First-principles data

Crystal & Symmetry & Case & Functional & Remark & Result \\
\hline
Zn$_{2}$Ga$_{2}$O$_{5}$ & #160 & Mg$_{\mathrm{i}}$ defect & a hydrogen-like model (on r2SCAN's band mass) & a hydrogen-like estimate & donor energy level below the bottom of the conduction band 0.02 eV; depth of the deepest CTL from the closest band edge 0.09 eV \\
WRhPd & #63 & - & r2SCAN & - & Drude plasma energy ħΩ_p 5.24 eV; RMS Fermi velocity 5.09 ×10⁵ m/s; λ × ρ$_{0}$ 9.92 ×10⁻¹⁶ Ω m²; minimum plasma frequency 3.78 eV; ω$_{p}$,max 7.27 eV; ρλ product along the best axis 5.18 ×10⁻¹⁶ Ω m² \\